First-principles data

compound	symmetry	system	experiment	theory	result
ZrCoIrSn intermetallic	#216	-	-	r²SCAN	distance to the convex hull 35 meV/atom; atomization energy per atom 5.79 eV per atom; density of states at the Fermi energy 0.04 per eV per atom; bare linear specific-heat coefficient γb 0.32 mJ/(mol K²); mass density 11.49 g/cm3; E_form (SOC) -0.580 eV per atom
HfNiP	Pnma	-	-	PBEsol+DMFT	Sommerfeld parameter γ 3.246 mJ/(mol K²)
CoPt₄Ni₃ intermetallic	#139	under 4.5 GPa	-	PBEsol+DMFT	Sommerfeld parameter γ 66.016 mJ/(mol K²)
NiAu intermetallic	#129	under 6 GPa	-	PBEsol+DMFT	Sommerfeld parameter γ 16.902 mJ/(mol K²)
Fe8Sn2B3	Pmmn	-	-	r²SCAN	distance to the convex hull 127 meV/atom; atomization energy per atom 4.84 eV per atom; density of states at the Fermi energy 0.50 per eV per atom; bare linear specific-heat coefficient γb 15.2 mJ/(mol K²); mass density 7.89 g/cm3; E_form (SOC) -0.041 eV per atom
HfCoPtIn	F-43m	-	-	r²SCAN	distance to the convex hull 20 meV/atom; atomization energy per atom 5.44 eV per atom; density of states at the Fermi energy 0.26 per eV per atom; bare linear specific-heat coefficient γb 2.48 mJ/(mol K²); mass density 13.56 g/cm3; E_form (SOC) -0.644 eV per atom
burnt lime (CaO)	#194	-	CaO (Fm-3m): linear thermal expansion coefficient = 13.6 10⁻⁶/K (293 to 1473 K), linear thermal expansion coefficient = 13 10⁻⁶/K (mean value up to 1200 C), linear thermal expansion coefficient = 13.8 10⁻⁶/K (273 to 1973 K), Grüneisen parameter = 1.31, heat capacity = 42.18 J/(mol K) (300 K)	PET-OMAD-S (machine-learned potential)	softest optical mode frequency at q = 0 (negative if unstable) 199.4 cm^-1; mean linear expansion coefficient α at room temperature 9.353 ppm/K; α⊥c(300 K) 7.561 ppm/K; linear expansion coefficient α∥c at room temperature 12.94 ppm/K; thermodynamic Grüneisen parameter γth at room temperature 1.191; Cp(300 K) 42.18 J/(mol K)
barium silver bismuth oxide (Ba₂AgBiO₆)	#225	-	-	r²SCAN	distance to the convex hull 45 meV/atom; atomization energy per atom 4.28 eV per atom; density of states at the Fermi energy 0.25 per eV per atom; bare linear specific-heat coefficient γb 5.9 mJ/(mol K²); mass density 7.61 g/cm3; E_form (SOC) -1.608 eV per atom